{"compound": "rhombohedral ZnTcF₆", "space_group": "R3̄", "method": "r2SCAN meta-GGA", "electron density-of-states effective mass [m₀]": 6.6, "300 K effective density of conduction-band states N_C [cm^-3]": 4.2e+20, "E(next same-spin CB) − E(lowest CB) [eV]": 0.06, "energy distance to the bottom of the conduction band of opposite spin [eV]": 0.91, "effective mass (holes) [m₀]": 5.8, "effective hole mass for density of states calculations [m₀]": 6.7}
{"compound": "monoclinic Sc₂VC₂", "space_group": "C2/c", "method": "r2SCAN meta-GGA", "bulk elastic modulus [GPa]": 141}
{"compound": "Zn3Al", "space_group": "I4/mmm", "method": "GGA-PBEsol", "bulk elastic modulus [GPa]": 86}
{"compound": "Sr2Mg(BO3)2", "space_group": "C2/m", "method": "r2SCAN meta-GGA", "average electron effective mass [m₀]": 0.69}
{"compound": "SrCa2Pd", "space_group": "Pnma", "method": "r2SCAN meta-GGA", "Pd 4d orbital occupancy per atom": 9.7, "E_F-referenced center of mass of the occupied Pd 4d partial DOS [eV]": -2.89}
{"compound": "tetragonal Sr₇Bi₃O₂(0 0 1) surface", "space_group": "I4/mmm", "method": "r2SCAN+rVV10", "surface energy per unit area [J m⁻²]": 0.46}
{"compound": "tetragonal BaSc₂Pt₂", "space_group": "I4/mmm", "system": "neutral point defect V_Sc, 25-atom supercell, referenced to the pure elements", "method": "GGA-PBEsol", "ΔE_f [eV]": 1.82}
{"compound": "rhombohedral BaHf(BO₃)₂", "space_group": "R3̄c", "method": "r2SCAN meta-GGA", "bulk modulus divided by modulus of rigidity": 2.63, "longitudinal speed of sound [km/s]": 5.22, "transverse sound velocity [km/s]": 2.62, "average sound velocity [km/s]": 2.94, "T_D [K]": 372, "glass limit of κ_lat [W/m·K]": 1.1}